Calculated properties

Crystal	Space group	Theory	Volume of the unit cell (3 atoms) [Å³]
trigonal titanium disulphide	P$\bar{3}$m1, trigonal	DFT-LDA	51.66